Computed values

r²SCAN run on magnesium platinum silicide MgPtSi [Pnma, No. 62] finished: elastic constant C11 = 195 GPa, elastic constant C12 = 58.0 GPa, elastic constant C13 = 85.7 GPa, elastic constant C22 = 218 GPa, elastic constant C23 = 139 GPa, elastic constant C33 = 243 GPa
HSE run on titanium [Im-3m, No. 229] finished: near-Fermi-level density of states (DOS, window half-width ≈ 0.2 eV) = 1.766 states/eV per atom, average electron speed at the Fermi level = 3.679 10⁵ m/s
r2SCAN0 run on quartz-type BPO4 [P3121] finished: net magnetization = 0.00 μB per atom
r2SCAN+U run on barium vanadium oxide BaV3O8 [P-1, No. 2], 300 K finished: phononic part of the thermal conductivity = 2.5 W/m·K, lattice thermal conductivity without isotope scattering = 2.5 W/m·K, lattice thermal conductivity at a grain size of 100 nm = 2.0 W/m·K, thermal diffusivity α (lattice only) = 1.1 mm²/s, CV/V = 2.31 MJ/(m³ K), specific-heat-weighted anharmonic phonon linewidth in percent of frequency = 3.2